Computed values

formula & symmetry & experimental value & theory & formation energy [eV/atom] \\
\hline
orthorhombic AgSbS$_2$ & Pnma, #62 & AgSbS2 (phase not stated): formation enthalpy -103 kJ/mol (298 K, EMF) & r2SCAN & -0.3 \\